Calculated properties

According to LDA, Mo3Mn5 in P4/mmm has a cell volume (Z = 1) of 97.48 Å³.
According to PET-OMat-S (machine-learned potential), Fe2Co3Ni3 in Fmmm has a cell volume of 351.8 Å³, a number of atoms in the cell of 32 and a volume per atom of 10.99 Å³.